Formula & Symmetry & Functional & Result \\
\hline
B$_{4}$PAs$_{2}$Sb & No. 25 & DFT-r2SCAN & volume of the unit cell (8 atoms) 113.5 Å³; volume per atom 14.19 Å³ \\
Li$_{4}$GaCr$_{3}$O$_{8}$ & No. 10 & r²SCAN+U & volume of the unit cell (Z = 1) 140.2 Å³ \\
Ba$_{2}$HfNbTe$_{6}$ & No. 1 & DFT-r2SCAN & volume of the unit cell 2915 Å³; number of atoms in the cell 80; volume per atom 36.44 Å³ \\
CsRbPtH$_{4}$ & No. 119 & PET-OMAD-S (machine-learned potential) & volume of the unit cell 303.4 Å³; number of atoms in the cell 14 \\